Computed values

With r²SCAN0, we obtain for CsCl-type LuPd [Pm-3m] a total spin moment of 0.00 μB/formula unit. Calculations on MgVN2 [R-3m] with r²SCAN+SOC (remark: other calculations of this phase find no net moment) yield a net magnetic moment per formula unit of 0.95 μB.